Computed values

Crystal	Symmetry	Case	Method	Remark	Result
NaKGeO3	Pna21	positive charge carriers (holes)	HSE06 + SOC	The holes are so heavy that they may hop rather than move in bands, which the calculation assumes	S (300 K, doping 1e+18 cm⁻³) 775 uV/K; S (300 K, doping 1e+19 cm⁻³) 576 uV/K; S (300 K, doping 1e+20 cm⁻³) 378 uV/K; S (300 K, doping 1e+21 cm⁻³) 179 uV/K
TiTeSe4	Imma	electrons	r2SCAN + SOC	The undoped crystal's own electrons and holes change the coefficient by 10 μV/K or more up to 10¹⁸ per cm³ at 300 K, up to 10²⁰ at 600 K and up to 10²⁰ at 900 K, and the second set's often at heavier doping and lower temperature too. Those values, of which some even have their sign reversed, hang on the gap, and on giving electrons and holes the same relaxation time. r2SCAN usually makes a gap too narrow. HSE06 gives these bands a gap of 0.45 eV	S (300 K, doping 1e+18 cm⁻³) -332 uV/K; S (300 K, doping 1e+19 cm⁻³) -336 uV/K; S (300 K, doping 1e+20 cm⁻³) -171 uV/K; S (300 K, doping 1e+21 cm⁻³) -71 uV/K
TlCu3Se2	C2/m	electrons	r2SCAN + SOC	The undoped crystal's own electrons and holes change the coefficient by 10 μV/K or more up to 10¹⁸ per cm³ at 300 K, up to 10²⁰ at 600 K and up to 10²⁰ at 900 K, and the second set's often at heavier doping and lower temperature too. Those values hang on the gap, and on giving electrons and holes the same relaxation time. r2SCAN usually makes a gap too narrow. HSE06 gives these bands a gap of 0.62 eV	S (300 K, doping 1e+18 cm⁻³) -203 uV/K; S (300 K, doping 1e+19 cm⁻³) -252 uV/K; S (300 K, doping 1e+20 cm⁻³) -118 uV/K; S (300 K, doping 1e+21 cm⁻³) -38 uV/K
Mo3Mg2O8	P63mc	positive charge carriers (holes)	HSE06 + SOC	The holes are so heavy that they may hop rather than move in bands, which the calculation assumes	S (300 K, doping 1e+18 cm⁻³) 815 uV/K; S (300 K, doping 1e+19 cm⁻³) 616 uV/K; S (300 K, doping 1e+20 cm⁻³) 418 uV/K; S (300 K, doping 1e+21 cm⁻³) 221 uV/K
CdSiN2	I-42d	positive charge carriers (holes)	HSE06 + SOC	-	S (300 K, doping 1e+18 cm⁻³) 619 uV/K; S (300 K, doping 1e+19 cm⁻³) 422 uV/K; S (300 K, doping 1e+20 cm⁻³) 234 uV/K; S (300 K, doping 1e+21 cm⁻³) 108 uV/K
ZnCdSe2	P3m1	n-type conduction	HSE06 + SOC	-	S (300 K, doping 1e+18 cm⁻³) -232 uV/K; S (300 K, doping 1e+19 cm⁻³) -81 uV/K; S (300 K, doping 1e+20 cm⁻³) -22 uV/K
La4N2Se3	C2/c	n-type conduction	r2SCAN + SOC	-	S (300 K, doping 1e+18 cm⁻³) -573 uV/K; S (300 K, doping 1e+19 cm⁻³) -375 uV/K; S (300 K, doping 1e+20 cm⁻³) -182 uV/K; S (300 K, doping 1e+21 cm⁻³) -30 uV/K
Ba2LiB5O10	P21/m	positive charge carriers (holes)	HSE06 + SOC	-	S (300 K, doping 1e+18 cm⁻³) 696 uV/K; S (300 K, doping 1e+19 cm⁻³) 498 uV/K; S (300 K, doping 1e+20 cm⁻³) 301 uV/K; S (300 K, doping 1e+21 cm⁻³) 115 uV/K
Sb2SiTe4	R-3m	n-type conduction	HSE06 + SOC	-	S (300 K, doping 1e+18 cm⁻³) -312 uV/K; S (300 K, doping 1e+19 cm⁻³) -183 uV/K; S (300 K, doping 1e+21 cm⁻³) -66 uV/K
Ag2GeTeS2	Imm2	n-type conduction	r2SCAN + SOC	The undoped crystal's own electrons and holes change the coefficient by 10 μV/K or more up to 10¹⁸ per cm³ at 600 K and up to 10¹⁹ at 900 K, and the second set's often at heavier doping and lower temperature too. Those values hang on the gap, and on giving electrons and holes the same relaxation time. r2SCAN usually makes a gap too narrow. HSE06 gives these bands a gap of 0.97 eV	S (300 K, doping 1e+18 cm⁻³) -255 uV/K; S (300 K, doping 1e+19 cm⁻³) -123 uV/K; S (300 K, doping 1e+20 cm⁻³) -96 uV/K; S (300 K, doping 1e+21 cm⁻³) -24 uV/K
YLa4N5	I4	n-type conduction	r2SCAN + SOC	The undoped crystal's own electrons and holes change the coefficient by 10 μV/K or more up to 10¹⁸ per cm³ at 600 K and up to 10¹⁹ at 900 K, and the second set's often at heavier doping and lower temperature too. Those values hang on the gap, and on giving electrons and holes the same relaxation time. r2SCAN usually makes a gap too narrow. HSE06 gives these bands a gap of 0.92 eV	S (300 K, doping 1e+18 cm⁻³) -368 uV/K; S (300 K, doping 1e+19 cm⁻³) -182 uV/K; S (300 K, doping 1e+20 cm⁻³) -56 uV/K
AlCu2BS4	I-4	positive charge carriers (holes)	r2SCAN + SOC	-	S (300 K, doping 1e+18 cm⁻³) 616 uV/K; S (300 K, doping 1e+19 cm⁻³) 420 uV/K; S (300 K, doping 1e+20 cm⁻³) 246 uV/K; S (300 K, doping 1e+21 cm⁻³) 122 uV/K
half-Heusler InLiGe	F-43m	positive charge carriers (holes)	r2SCAN + SOC	The undoped crystal's own electrons and holes change the coefficient by 10 μV/K or more up to 10¹⁸ per cm³ at 300 K, up to 10¹⁹ at 600 K and up to 10²⁰ at 900 K, and the second set's often at heavier doping and lower temperature too. Those values, of which some even have their sign reversed, hang on the gap, and on giving electrons and holes the same relaxation time. r2SCAN can close a real gap	S (300 K, doping 1e+18 cm⁻³) 82 uV/K; S (300 K, doping 1e+19 cm⁻³) 179 uV/K; S (300 K, doping 1e+20 cm⁻³) 80 uV/K
Sr4OF6	P42/nmc	positive charge carriers (holes)	HSE06 + SOC	The holes are so heavy that they may hop rather than move in bands, which the calculation assumes	S (300 K, doping 1e+18 cm⁻³) 871 uV/K; S (300 K, doping 1e+19 cm⁻³) 672 uV/K; S (300 K, doping 1e+20 cm⁻³) 474 uV/K; S (300 K, doping 1e+21 cm⁻³) 273 uV/K
FeSn2(CN)6	P-3	electrons	r2SCAN + SOC	-	S (300 K, doping 1e+18 cm⁻³) -697 uV/K; S (300 K, doping 1e+19 cm⁻³) -499 uV/K; S (300 K, doping 1e+20 cm⁻³) -303 uV/K; S (300 K, doping 1e+21 cm⁻³) -121 uV/K
Al2Zn3Se6	R3	positive charge carriers (holes)	r2SCAN + SOC	-	S (300 K, doping 1e+18 cm⁻³) 557 uV/K; S (300 K, doping 1e+19 cm⁻³) 360 uV/K; S (300 K, doping 1e+20 cm⁻³) 176 uV/K; S (300 K, doping 1e+21 cm⁻³) 56 uV/K
NbScMg2N4	P2/m	positive charge carriers (holes)	r2SCAN + SOC	The undoped crystal's own electrons and holes change the coefficient by 10 μV/K or more up to 10¹⁸ per cm³ at 600 K and up to 10¹⁹ at 900 K, and the second set's often at heavier doping and lower temperature too. Those values, of which some even have their sign reversed, hang on the gap, and on giving electrons and holes the same relaxation time. r2SCAN usually makes a gap too narrow. HSE06 gives these bands a gap of 1.08 eV	S (300 K, doping 1e+18 cm⁻³) 508 uV/K; S (300 K, doping 1e+19 cm⁻³) 316 uV/K; S (300 K, doping 1e+20 cm⁻³) 162 uV/K; S (300 K, doping 1e+21 cm⁻³) 77 uV/K
Sn5SeS4	C2/m	holes	r2SCAN + SOC	The undoped crystal's own electrons and holes change the coefficient by 10 μV/K or more up to 10¹⁹ per cm³ at 300 K, up to 10²⁰ at 600 K and up to 10²⁰ at 900 K, and the second set's often at heavier doping and lower temperature too. Those values, of which some even have their sign reversed, hang on the gap, and on giving electrons and holes the same relaxation time. r2SCAN usually makes a gap too narrow. HSE06 gives these bands a gap of 0.13 eV	S (300 K, doping 1e+18 cm⁻³) 77 uV/K; S (300 K, doping 1e+19 cm⁻³) 246 uV/K; S (300 K, doping 1e+20 cm⁻³) 87 uV/K; S (300 K, doping 1e+21 cm⁻³) 36 uV/K
Ga2GeO5	Pnnm	n-type conduction	HSE06 + SOC	-	S (300 K, doping 1e+18 cm⁻³) -348 uV/K; S (300 K, doping 1e+19 cm⁻³) -164 uV/K; S (300 K, doping 1e+20 cm⁻³) -46 uV/K
zircon-type NbBO4	-	positive charge carriers (holes)	HSE06 + SOC	-	S (300 K, doping 1e+18 cm⁻³) 631 uV/K; S (300 K, doping 1e+19 cm⁻³) 433 uV/K; S (300 K, doping 1e+20 cm⁻³) 238 uV/K; S (300 K, doping 1e+21 cm⁻³) 75 uV/K
Al4Sb3As	P-43m	electrons	r2SCAN + SOC	-	S (300 K, doping 1e+18 cm⁻³) -286 uV/K; S (300 K, doping 1e+19 cm⁻³) -121 uV/K; S (300 K, doping 1e+20 cm⁻³) -70 uV/K
ZnMg2SeS2	Cmc21	positive charge carriers (holes)	r2SCAN + SOC	-	S (300 K, doping 1e+18 cm⁻³) 590 uV/K; S (300 K, doping 1e+19 cm⁻³) 394 uV/K; S (300 K, doping 1e+20 cm⁻³) 210 uV/K; S (300 K, doping 1e+21 cm⁻³) 78 uV/K
TiSrSi2O7	Cmcm	positive charge carriers (holes)	HSE06 + SOC	-	S (300 K, doping 1e+18 cm⁻³) 658 uV/K; S (300 K, doping 1e+19 cm⁻³) 459 uV/K; S (300 K, doping 1e+20 cm⁻³) 261 uV/K; S (300 K, doping 1e+21 cm⁻³) 75 uV/K
novgorodovaite (Ca2(C2O4)Cl2·2H2O)	-	n-type conduction	HSE06 + SOC	-	S (300 K, doping 1e+18 cm⁻³) -688 uV/K; S (300 K, doping 1e+19 cm⁻³) -490 uV/K; S (300 K, doping 1e+20 cm⁻³) -292 uV/K; S (300 K, doping 1e+21 cm⁻³) -103 uV/K
two-layer pseudowollastonite (CaSiO3)	C2/c	holes	HSE06 + SOC	-	S (300 K, doping 1e+18 cm⁻³) 707 uV/K; S (300 K, doping 1e+19 cm⁻³) 509 uV/K; S (300 K, doping 1e+20 cm⁻³) 312 uV/K; S (300 K, doping 1e+21 cm⁻³) 130 uV/K
Au5Rb7O2	Immm	positive charge carriers (holes)	r2SCAN + SOC	The undoped crystal's own electrons and holes change the coefficient by 10 μV/K or more up to 10¹⁸ per cm³ at 600 K and up to 10²⁰ at 900 K, and the second set's often at heavier doping and lower temperature too. Those values, of which some even have their sign reversed, hang on the gap, and on giving electrons and holes the same relaxation time. r2SCAN usually makes a gap too narrow	S (300 K, doping 1e+18 cm⁻³) 656 uV/K; S (300 K, doping 1e+19 cm⁻³) 458 uV/K; S (300 K, doping 1e+20 cm⁻³) 259 uV/K; S (300 K, doping 1e+21 cm⁻³) 61 uV/K
SnAg2Te2Se	Cmc21	positive charge carriers (holes)	r2SCAN + SOC	The undoped crystal's own electrons and holes change the coefficient by 10 μV/K or more up to 10¹⁹ per cm³ at 300 K, up to 10²⁰ at 600 K and up to 10²⁰ at 900 K, and the second set's often at heavier doping and lower temperature too. Those values, of which some even have their sign reversed, hang on the gap, and on giving electrons and holes the same relaxation time. r2SCAN usually makes a gap too narrow. HSE06 gives these bands a gap of 0.37 eV	S (300 K, doping 1e+18 cm⁻³) -3 uV/K; S (300 K, doping 1e+19 cm⁻³) 283 uV/K; S (300 K, doping 1e+20 cm⁻³) 162 uV/K; S (300 K, doping 1e+21 cm⁻³) 44 uV/K
BiSbTe3	P2/m	positive charge carriers (holes)	r2SCAN + SOC	The undoped crystal's own electrons and holes change the coefficient by 10 μV/K or more up to 10¹⁹ per cm³ at 300 K, up to 10²⁰ at 600 K and up to 10²⁰ at 900 K, and the second set's often at heavier doping and lower temperature too. Those values hang on the gap, and on giving electrons and holes the same relaxation time. r2SCAN usually makes a gap too narrow. HSE06 gives these bands a gap of 0.12 eV	S (300 K, doping 1e+18 cm⁻³) 176 uV/K; S (300 K, doping 1e+19 cm⁻³) 271 uV/K; S (300 K, doping 1e+20 cm⁻³) 120 uV/K
Be2TeS	I-42d	n-type conduction	r2SCAN + SOC	-	S (300 K, doping 1e+18 cm⁻³) -453 uV/K; S (300 K, doping 1e+19 cm⁻³) -264 uV/K; S (300 K, doping 1e+20 cm⁻³) -106 uV/K; S (300 K, doping 1e+21 cm⁻³) -27 uV/K
CuC2NH2Br	P-1	n-type conduction	r2SCAN + SOC	The undoped crystal's own electrons and holes change the coefficient by 10 μV/K or more up to 10¹⁹ per cm³ at 900 K, and the second set's often at heavier doping and lower temperature too. Those values hang on the gap, and on giving electrons and holes the same relaxation time. r2SCAN usually makes a gap too narrow. HSE06 gives these bands a gap of 2.04 eV	S (300 K, doping 1e+18 cm⁻³) -686 uV/K; S (300 K, doping 1e+19 cm⁻³) -488 uV/K; S (300 K, doping 1e+20 cm⁻³) -290 uV/K; S (300 K, doping 1e+21 cm⁻³) -97 uV/K
SnMgLa2O6	P21/c	positive charge carriers (holes)	r2SCAN + SOC	-	S (300 K, doping 1e+18 cm⁻³) 566 uV/K; S (300 K, doping 1e+19 cm⁻³) 370 uV/K; S (300 K, doping 1e+20 cm⁻³) 194 uV/K; S (300 K, doping 1e+21 cm⁻³) 108 uV/K
VHgO3	P-1	n-type conduction	HSE06 + SOC	-	S (300 K, doping 1e+18 cm⁻³) -608 uV/K; S (300 K, doping 1e+19 cm⁻³) -411 uV/K; S (300 K, doping 1e+20 cm⁻³) -222 uV/K; S (300 K, doping 1e+21 cm⁻³) -78 uV/K